Calculated properties

| Compound | Space group | Theory | Remark | Result |
|---|---|---|---|---|
| BiSbF8 | P-1 | r2SCAN+rVV10 | - | stabilization energy due to electron self-trapping 1.44 eV; electron polaron level below the CBM 3.34 eV; self-trapping energy EST of an electron polaron on a metal or metalloid atom 1.44 eV |
| Sn(PO4)F | C2/c | r²SCAN | - | stabilization energy due to electron self-trapping 0.43 eV; electron polaron level below the CBM 2.10 eV; depth of the self-trapped electron level on Sn 2.10 eV |
| SrSmAlO4 | I4mm | r²SCAN | no self-trapped carrier was found | stabilization energy due to electron self-trapping 0.00 eV |
| Ti2SnO6 | C2/m | r²SCAN | - | stabilization energy due to electron self-trapping 0.22 eV; electron polaron level below the CBM 0.98 eV; depth of the self-trapped electron level on Ti 0.98 eV |